Simulation summary

rhombohedral CaNbN2 (R-3m), compare: mixture | RPBE | DFT-RPBE band gap energy E$_g$ 0.00 eV